Simulation summary

According to r2SCAN+rVV10, monoclinic PdGa₁₅Ge₄Sb₈Te₄ (Cm) has a conventional cell volume (64 atoms) of 1735 Å³. According to HSE06, hexagonal LaPdAs (P6₃/mmc) has a conventional cell volume of 133.7 Å³ and a number of formula units Z of 2. According to PBEsol, trigonal B₃As₂N (P3m1) has a conventional cell volume of 66.32 Å³, a number of formula units Z of 1 and a volume per atom of 11.05 Å³. At the PBEsol level, tetragonal ordered Ba₀.₅Sr₀.₅TiO₃ (P4/mmm) shows a conventional cell volume of 121.9 Å³ and a number of atoms in the cell of 10. At the r2SCAN+rVV10 level, OsCl2F3 (P-1) shows a conventional cell volume (12 atoms) of 227.0 Å³. At the r²SCAN level, Cs3TeF8 (I-42m) shows a conventional cell volume (Z = 2) of 478.8 Å³. At the HSE06 level, Sr2Bi3O6 (Imm2) shows a conventional cell volume of 821.9 Å³ and a number of formula units Z of 4. According to optB88-vdW, monoclinic Re₄STe₇ (Cm) has a conventional cell volume of 612.5 Å³ and a number of formula units Z of 2. At the HSE06 level, NaLi3B4C4 (P-6m2) shows a conventional cell volume of 98.35 Å³ and a number of formula units Z of 1. According to r²SCAN, RuRhZnGe (F-43m) has a conventional cell volume (16 atoms) of 213.1 Å³. According to PBE0, hexagonal FeGe (P6/mmm) has a conventional cell volume of 93.60 Å³ and a number of atoms in the cell of 6. According to r2SCAN+U, LuFe2HfO6 (P21) has a conventional cell volume of 225.4 Å³, a number of formula units Z of 2 and a volume per atom of 11.27 Å³. At the MACE-MPA-0 (machine-learned potential) level, tetragonal Ca₃Fe₂O₅Br₂ (I4/mmm) shows a conventional cell volume (24 atoms) of 395.9 Å³. According to SevenNet-l3i5 (machine-learned potential), tetragonal BaPt₂Te₃ (P4₁2₁2) has a conventional cell volume (24 atoms) of 788.2 Å³ and a volume per atom of 32.84 Å³. At the r²SCAN level, orthorhombic BaCa₂Au₆ (Immm) shows a conventional cell volume (Z = 2) of 446.2 Å³. At the PET-MAD-S 1.6 (machine-learned potential) level, monoclinic BaSrScNbO₆ (Cm) shows a conventional cell volume (Z = 2) of 271.5 Å³. According to PET-MAD-S 1.6 (machine-learned potential), ScAl3N4 (Pm-3m) has a conventional cell volume of 73.12 Å³ and a number of formula units Z of 1. According to PET-OMat-S (machine-learned potential), orthorhombic Pd₅CoSi₂Ge (Amm2) has a conventional cell volume of 257.0 Å³, a number of atoms in the cell of 18 and a volume per atom of 14.28 Å³. According to r²SCAN, ScTiCu4Sn2 (P4/mmm) has a conventional cell volume of 125.0 Å³ and a number of atoms in the cell of 8. According to r²SCAN, AlSi3N5 (P21/m) has a conventional cell volume (72 atoms) of 769.7 Å³. At the AM05 level, tetragonal ScCoRhSi₂ (I4̄m2) shows a conventional cell volume (10 atoms) of 142.3 Å³ and a volume per atom of 14.23 Å³. According to r2SCAN+rVV10, RbTaOF4 (C2) has a conventional cell volume (Z = 2) of 215.2 Å³. At the PW91 level, monoclinic InGa₅P₃As₃ (Pm) shows a conventional cell volume of 280.2 Å³ and a number of atoms in the cell of 12. At the r2SCAN+rVV10 level, monoclinic FeScAlCrTe₆ (Cm) shows a conventional cell volume (Z = 2) of 577.6 Å³ and a volume per atom of 28.88 Å³. According to r²SCAN, Ba3AcMnFeTi2O12 (I41/amd) has a conventional cell volume (160 atoms) of 2006 Å³ and a volume per atom of 12.54 Å³. According to PET-OMat-S (machine-learned potential), Ta3Mo5Si8 (Pmm2) has a conventional cell volume of 245.5 Å³ and a number of atoms in the cell of 16. At the PBEsol level, La2AgSi2 (C2/m) shows a conventional cell volume (20 atoms) of 467.9 Å³. At the r²SCAN level, MgAlB4 (Immm) shows a conventional cell volume (Z = 2) of 106.5 Å³. At the r2SCAN+rVV10 level, hexagonal SrHgSn (P6₃mc) shows a conventional cell volume (Z = 2) of 171.0 Å³ and a volume per atom of 28.50 Å³. At the PBEsol level, cubic RbNaMnH₆ (F4̄3m) shows a conventional cell volume of 504.5 Å³ and a number of formula units Z of 4. At the PET-OMat-S (machine-learned potential) level, tetragonal CdY₂Ag (P4/mmm) shows a conventional cell volume of 101.0 Å³ and a number of atoms in the cell of 4. According to LDA, rhombohedral perovskite CsGeCl₃ has a conventional cell volume (hexagonal axes) of 410.5 Å³ and a number of formula units Z of 3.